Simulation summary

Formula & Symmetry & Method & Result & experimental value \\
\hline
Ba4Ge2O & P2_1/m, #11 & r2SCAN meta-GGA & energy above hull 106 meV/atom; cohesive energy 3.86 eV/atom; states at Fermi level 0.17 per eV per atom; unenhanced Sommerfeld coefficient 2.73 mJ/(mol K²); density 4.84 g/cm³ & - \\
Cu9Zr & C2/m, #12 & r2SCAN meta-GGA & energy above hull 72 meV/atom; cohesive energy 4.08 eV/atom; states at Fermi level 0.40 per eV per atom; unenhanced Sommerfeld coefficient 9.5 mJ/(mol K²); density 8.74 g/cm³ & - \\
Ir4Mg4La3 & Immm, #71 & r2SCAN meta-GGA & energy above hull 61 meV/atom; cohesive energy 4.84 eV/atom; states at Fermi level 0.39 per eV per atom; unenhanced Sommerfeld coefficient 10.1 mJ/(mol K²); density 9.03 g/cm³; formation energy with spin-orbit coupling -0.525 eV/atom & - \\
Zn2AuCu & I4/mmm, #139 & r2SCAN meta-GGA & energy above hull 6 meV/atom; cohesive energy 2.73 eV/atom; states at Fermi level 0.24 per eV per atom; unenhanced Sommerfeld coefficient 2.32 mJ/(mol K²); density 11.52 g/cm³; formation energy with spin-orbit coupling -0.178 eV/atom & - \\
SrFeSi & P4/nmm & r²SCAN+rVV10 & energy above hull 130 meV/atom; cohesive energy 4.15 eV/atom; states at Fermi level 0.38 per eV per atom; unenhanced Sommerfeld coefficient 2.67 mJ/(mol K²); density 3.95 g/cm³ & - \\
RhCuTe4 & P2/m, #10 & r²SCAN+rVV10 & energy above hull 9 meV/atom; cohesive energy 3.59 eV/atom; states at Fermi level 0.33 per eV per atom; unenhanced Sommerfeld coefficient 4.68 mJ/(mol K²); density 7.54 g/cm³; formation energy with spin-orbit coupling -0.262 eV/atom & - \\
Au6Cu5Si & Immm, #71 & r2SCAN meta-GGA & energy above hull 48 meV/atom; cohesive energy 3.73 eV/atom; states at Fermi level 0.29 per eV per atom; unenhanced Sommerfeld coefficient 8.2 mJ/(mol K²); density 14.39 g/cm³; formation energy with spin-orbit coupling -0.015 eV/atom & - \\
Ag2RhLa5 & Pnma, #62 & r2SCAN meta-GGA & energy above hull 0.0 meV/atom; cohesive energy 4.23 eV/atom; states at Fermi level 1.06 per eV per atom; unenhanced Sommerfeld coefficient 19.92 mJ/(mol K²); density 7.04 g/cm³ & - \\
Ti6Ga2P & P-62m & r2SCAN meta-GGA & energy above hull 0.0 meV/atom; cohesive energy 4.85 eV/atom; states at Fermi level 0.68 per eV per atom; unenhanced Sommerfeld coefficient 14.49 mJ/(mol K²); density 5.32 g/cm³ & - \\
SnPt5 & R32, #155 & r2SCAN meta-GGA & energy above hull 69 meV/atom; cohesive energy 5.47 eV/atom; states at Fermi level 0.69 per eV per atom; unenhanced Sommerfeld coefficient 9.72 mJ/(mol K²); density 18.91 g/cm³; formation energy with spin-orbit coupling -0.165 eV/atom & - \\
Sr2GaSn & Amm2 & r2SCAN meta-GGA & energy above hull 32 meV/atom; cohesive energy 3.10 eV/atom; states at Fermi level 0.33 per eV per atom; unenhanced Sommerfeld coefficient 3.08 mJ/(mol K²); density 4.57 g/cm³; formation energy with spin-orbit coupling -0.678 eV/atom & - \\
In5Au3Y2 & Cmc2_1, #36 & r2SCAN meta-GGA & energy above hull 13 meV/atom; cohesive energy 3.66 eV/atom; states at Fermi level 0.28 per eV per atom; unenhanced Sommerfeld coefficient 6.7 mJ/(mol K²); density 9.85 g/cm³; formation energy with spin-orbit coupling -0.635 eV/atom & - \\
Al2Cu5 & Cccm, #66 & r2SCAN meta-GGA & energy above hull 71 meV/atom; cohesive energy 3.96 eV/atom; states at Fermi level 0.30 per eV per atom; unenhanced Sommerfeld coefficient 4.90 mJ/(mol K²); density 6.99 g/cm³ & - \\
La2CoGe2 & C2/m & r2SCAN meta-GGA & energy above hull 80 meV/atom; cohesive energy 4.75 eV/atom; states at Fermi level 0.59 per eV per atom; unenhanced Sommerfeld coefficient 6.90 mJ/(mol K²); density 6.84 g/cm³ & - \\
CuAgAu2 & P4/mmm & r2SCAN meta-GGA & energy above hull 0.0 meV/atom; cohesive energy 3.47 eV/atom; states at Fermi level 0.27 per eV per atom; unenhanced Sommerfeld coefficient 2.52 mJ/(mol K²); density 14.72 g/cm³; formation energy with spin-orbit coupling -0.075 eV/atom & - \\
GaPtU & P-62m, #189 & r2SCAN meta-GGA & energy above hull 0.0 meV/atom; cohesive energy 5.51 eV/atom; states at Fermi level 0.60 per eV per atom; unenhanced Sommerfeld coefficient 4.23 mJ/(mol K²); density 13.97 g/cm³; formation energy with spin-orbit coupling -0.860 eV/atom & Sommerfeld coefficient 72 mJ/(mol K²) (ZrNiAl type, low-temperature C/T, lowest T or extrapolated to 0 K) \\
Ti2S & Pnnm, #58 & r2SCAN meta-GGA & energy above hull 0.0 meV/atom; cohesive energy 5.32 eV/atom; states at Fermi level 0.62 per eV per atom; unenhanced Sommerfeld coefficient 4.35 mJ/(mol K²); density 4.84 g/cm³ & density 4.6 g/cm³ \\
InZr6Sb2 & P-62m, #189 & r2SCAN meta-GGA & energy above hull 30 meV/atom; cohesive energy 5.22 eV/atom; states at Fermi level 0.32 per eV per atom; unenhanced Sommerfeld coefficient 6.75 mJ/(mol K²); density 7.28 g/cm³; formation energy with spin-orbit coupling -0.593 eV/atom & - \\
ZrMgLa2O & P4/mmm, #123 & r2SCAN meta-GGA & energy above hull 84 meV/atom; cohesive energy 4.83 eV/atom; states at Fermi level 0.73 per eV per atom; unenhanced Sommerfeld coefficient 8.65 mJ/(mol K²); density 5.56 g/cm³ & - \\
PtBaSi & P2_13, #198 & r2SCAN meta-GGA & energy above hull 0.0 meV/atom; cohesive energy 5.21 eV/atom; states at Fermi level 0.21 per eV per atom; unenhanced Sommerfeld coefficient 1.44 mJ/(mol K²); density 8.04 g/cm³; formation energy with spin-orbit coupling -1.061 eV/atom & - \\
CdPd2Sc & Fm-3m, #225 & r2SCAN meta-GGA & energy above hull 0.0 meV/atom; cohesive energy 4.07 eV/atom; states at Fermi level 0.56 per eV per atom; unenhanced Sommerfeld coefficient 5.32 mJ/(mol K²); density 8.92 g/cm³ & - \\
GaInBa & C2/m, #12 & r2SCAN meta-GGA & energy above hull 34 meV/atom; cohesive energy 3.01 eV/atom; states at Fermi level 0.16 per eV per atom; unenhanced Sommerfeld coefficient 1.14 mJ/(mol K²); density 6.10 g/cm³ & - \\
Sn4Au2Pd & R-3m, #166 & r2SCAN meta-GGA & energy above hull 45 meV/atom; cohesive energy 3.61 eV/atom; states at Fermi level 0.43 per eV per atom; unenhanced Sommerfeld coefficient 7.14 mJ/(mol K²); density 10.06 g/cm³; formation energy with spin-orbit coupling -0.191 eV/atom & - \\
Zr2TiNiPd3As4 & Pm & r2SCAN meta-GGA & energy above hull 28 meV/atom; cohesive energy 4.89 eV/atom; states at Fermi level 0.14 per eV per atom; unenhanced Sommerfeld coefficient 3.6 mJ/(mol K²); density 7.93 g/cm³ & - \\
In3PdMg3Ge2 & P-62m, #189 & r2SCAN meta-GGA & energy above hull 101 meV/atom; cohesive energy 2.93 eV/atom; states at Fermi level 0.17 per eV per atom; unenhanced Sommerfeld coefficient 3.69 mJ/(mol K²); density 6.02 g/cm³ & - \\
Sn3PdIrRhLa3 & P-6, #174 & r2SCAN meta-GGA & energy above hull 0.0 meV/atom; cohesive energy 5.20 eV/atom; states at Fermi level 0.56 per eV per atom; unenhanced Sommerfeld coefficient 11.88 mJ/(mol K²); density 9.26 g/cm³; formation energy with spin-orbit coupling -0.951 eV/atom & - \\
Ir3Ru3Nb2 & Pmmm, #47 & r2SCAN meta-GGA & energy above hull 4 meV/atom; cohesive energy 7.10 eV/atom; states at Fermi level 0.80 per eV per atom; unenhanced Sommerfeld coefficient 15.20 mJ/(mol K²); density 15.1 g/cm³; formation energy with spin-orbit coupling -0.455 eV/atom & - \\
TiHf2C2 & Pmmn, #59 & r2SCAN meta-GGA & energy above hull 93 meV/atom; cohesive energy 7.36 eV/atom; states at Fermi level 0.39 per eV per atom; unenhanced Sommerfeld coefficient 4.55 mJ/(mol K²); density 10.15 g/cm³; formation energy with spin-orbit coupling -0.829 eV/atom & - \\
Sn2In3Mg4 & P-1, #2 & r2SCAN meta-GGA & energy above hull 91 meV/atom; cohesive energy 2.37 eV/atom; states at Fermi level 0.38 per eV per atom; unenhanced Sommerfeld coefficient 8.19 mJ/(mol K²); density 5.32 g/cm³; formation energy with spin-orbit coupling -0.084 eV/atom & - \\
Au6La2Sr & P6/mmm, #191 & r2SCAN meta-GGA & energy above hull 12 meV/atom; cohesive energy 4.20 eV/atom; states at Fermi level 0.60 per eV per atom; unenhanced Sommerfeld coefficient 12.78 mJ/(mol K²); density 11.63 g/cm³; formation energy with spin-orbit coupling -0.849 eV/atom & - \\
PtIrRh2La6 & R3, #146 & r2SCAN meta-GGA & energy above hull 34 meV/atom; cohesive energy 5.50 eV/atom; states at Fermi level 0.67 per eV per atom; unenhanced Sommerfeld coefficient 15.7 mJ/(mol K²); density 7.85 g/cm³; formation energy with spin-orbit coupling -0.758 eV/atom & - \\
GaZnMn6N2 & Fm-3m, #225 & r2SCAN meta-GGA & energy above hull 1 meV/atom; cohesive energy 3.71 eV/atom; states at Fermi level 0.38 per eV per atom; unenhanced Sommerfeld coefficient 8.9 mJ/(mol K²); density 6.73 g/cm³ & - \\